DFT results

Calculations on EuLu2F8 in C2/m with r2SCAN meta-GGA yield a unit cell volume (Z = 2) of 280.3 Å³.